Cl3 F1 Mn2 (C2/m, no. 12) / r2SCAN+U+rVV10 / cell volume (24 atoms) 539.3 Å³
Ag1 Cl6 Cs2 Gd1 (Fm3̄m, no. 225) / r2SCAN+rVV10 / unit cell volume (40 atoms) 1217 Å³
Heusler TiPd2Sn (Fm-3m) / PET-MAD-S 1.6 (machine-learned potential) / unit cell volume (Z = 4) 264.8 Å³ / volume per atom 16.55 Å³
C1 La1 S1 (C2/m, no. 12) / DFT (PBEsol) / cell volume 254.4 Å³ / number of atoms in the cell 12
NaOsOCl4 (C2/m) / r2SCAN+D3(BJ) / unit-cell volume 289.7 Å³ / number of formula units Z 2
Pd3 Se5 Te1 (P2₁, no. 4) / r2SCAN+rVV10 / cell volume V (Z = 2) 411.3 Å³
Bi1 Ta24 W7 (Fmmm, no. 69) / DFT (r2SCAN) / unit cell volume 2263 Å³ / number of atoms in the cell 128 / volume per atom 17.68 Å³
N3 Ti1 Zr2 (Immm, no. 71) / MACE-MPA-0 (machine-learned potential) / cell volume 137.5 Å³ / number of formula units Z 2
In1 Li2 S1 Sc1 Se4 Zn1 (Cm, no. 8) / DFT (r2SCAN) / conventional cell volume (20 atoms) 496.2 Å³
Al1 As1 Ga2 Sb2 (Imm2, no. 44) / DFT (LDA) / unit cell volume (Z = 2) 311.7 Å³
B3 Co2 Ni1 (P2₁/m, no. 11) / DFT (PBE) / cell volume (12 atoms) 94.32 Å³
CrOCl (Pmmn) / HSE06+D3 / volume of the conventional unit cell (6 atoms) 93.36 Å³